First-principles data

Al<sub>2</sub>Zn<sub>2</sub>FeMn<sub>3</sub> [Fmmm]; HSE06 (remark: doubtful); unit-cell volume 479.4 Å³; number of formula units Z 4
GeSi<sub>2</sub>N<sub>4</sub> [Pm]; PBEsol; volume of the conventional unit cell (14 atoms) 154.9 Å³
BeGePAs [I212121]; r2SCAN; volume of the unit cell 297.7 Å³; number of atoms in the cell 16
Ga5AsSb4 [I-4]; MACE-MPA-0 (machine-learned potential); unit-cell volume 570.7 Å³; number of formula units Z 2
barium carbonate (BaCO<sub>3</sub>) [R32]; HSE06; unit-cell volume (hexagonal axes, Z = 3) 255.6 Å³
Ti<sub>4</sub>Hf<sub>2</sub>CN<sub>5</sub> [P3m1]; PBEsol; unit cell volume (12 atoms) 121.7 Å³
Ba2ZnGaH9 [R3]; PBE; cell volume V (hexagonal axes) 530.0 Å³; number of atoms in the cell 39
GaVC2 [R3m]; MACE-MPA-0 (machine-learned potential); unit cell volume (hexagonal axes) 144.6 Å³; number of formula units Z 3
face-centered cubic sodium; PW91; cell volume V (4 atoms) 146.5 Å³; volume per atom 36.62 Å³
ReFe2Si [Fm-3m]; OFR2; cell volume V (16 atoms) 186.9 Å³
RuSc<sub>3</sub>C<sub>3</sub> [Cmcm]; r2SCAN; unit-cell volume 380.0 Å³; number of formula units Z 4; volume per atom 13.57 Å³
Ga<sub>2</sub>Nb<sub>3</sub>C [P4<sub>1</sub>32]; r2SCAN; unit cell volume (24 atoms) 351.6 Å³
CdInAlO4 [Cmcm]; r2SCAN; unit cell volume 346.4 Å³; number of formula units Z 4
Na<sub>2</sub>HCl [P4/mmm]; rVV10; unit cell volume (Z = 1) 78.05 Å³; volume per atom 19.51 Å³
covellite copper monosulfide; HSEsol; volume of the conventional unit cell (Z = 6) 198.1 Å³
monoclinic copper germanium sulfide [Cc]; r2SCAN; cell volume V 440.6 Å³; number of atoms in the cell 24
rucklidgeite (Bi<sub>2</sub>PbTe<sub>4</sub>); LDA; cell volume V (hexagonal axes, Z = 3) 688.3 Å³; volume per atom 32.77 Å³
Ga<sub>11</sub>Mg<sub>3</sub> [Immm]; r2SCAN; unit cell volume 515.8 Å³; number of formula units Z 2; volume per atom 18.42 Å³
Ta2Nb6Os7B2 [Cmmm]; r2SCAN; volume of the unit cell (34 atoms) 503.9 Å³
TaBiBa<sub>2</sub>O<sub>6</sub> [Amm2]; r2SCAN; cell volume 337.6 Å³; number of formula units Z 2; volume per atom 16.88 Å³
cubic double perovskite strontium nickel tungstate; PBEsol; volume of the unit cell 482.9 Å³; number of formula units Z 4
Bi3AsO6 [P21/m]; r2SCAN; unit cell volume 333.6 Å³; number of atoms in the cell 20
YNi [I41/amd]; r2SCAN; unit-cell volume (16 atoms) 322.6 Å³
Hf<sub>2</sub>SrBaO<sub>6</sub> [Cmmm]; PBE; volume of the unit cell 288.2 Å³; number of atoms in the cell 20
Ca<sub>15</sub>PoS<sub>14</sub> [Immm]; r2SCANh; unit cell volume (60 atoms) 1430 Å³; volume per atom 23.84 Å³
HfTiV2N4 [P2/m]; MACE-MPA-0 (machine-learned potential); conventional cell volume 77.17 Å³; number of formula units Z 1
HfBiSrKO<sub>6</sub> [F-43m]; r2SCAN; cell volume V 565.2 Å³; number of atoms in the cell 40
ArAs<sub>2</sub> [P-3m1]; r2SCAN+D4; unit cell volume 91.92 Å³; number of atoms in the cell 3
NiAg5 [Cmmm]; EAM (force field); unit cell volume (Z = 2) 195.3 Å³; volume per atom 16.28 Å³
PtRuTa<sub>2</sub> [I4/mmm]; PBEsol; unit cell volume (8 atoms) 125.4 Å³
Co<sub>2</sub>MnAs [P4/nmm]; r2SCAN; unit-cell volume 211.5 Å³; number of formula units Z 4
Ba<sub>2</sub>N<sub>2</sub>Se [C2/c]; r2SCAN+rVV10; volume of the conventional unit cell 509.4 Å³; number of formula units Z 4